{"formula": "cubic Y2CuAu", "sg": "Fm-3m", "xc": "WC", "unit cell volume [Å³]": 342.3, "number of formula units Z": 4, "volume per atom [Å³]": 21.40}
{"formula": "Tm2SnTe", "sg": "R-3m", "xc": "r²SCAN+rVV10", "unit cell volume (hexagonal axes, 12 atoms) [Å³]": 342.8}